First-principles data

r2SCAN+rVV10 shifted to the HSE06 gap predicts that γ-zirconium phosphate (Zr(H2PO4)(PO4)·2H2O) has a refractive index in the long-wavelength limit of 1.57, a high-frequency dielectric constant of 2.46, a n(589 nm) of 1.58, a zero-frequency electronic birefringence Δn(0) of 0.023, a Δn(589 nm) of 0.025 and an Abbe number (ν_d) of 57.